First-principles data

Task: estimate the rev-vdW-DF2 result for Heusler Pd2HfAl.
Answer: unit-cell volume (16 atoms) 260.8 Å³

Q: What does r2SCAN+rVV10 give for tetragonal TlS (I4/mcm)?
A: The unit-cell volume (Z = 8) is 412.8 Å³ and the volume per atom is 25.80 Å³.

Task: estimate the PET-MAD-S 1.6 (machine-learned potential) result for K2CaCdSb2 (P-4m2).
Answer: unit-cell volume (6 atoms) 208.0 Å³ and volume per atom 34.67 Å³

Task: estimate the vdW-DF-C09 result for cubic CsPbBr3 (Pm-3m).
Answer: unit-cell volume (Z = 1) 197.4 Å³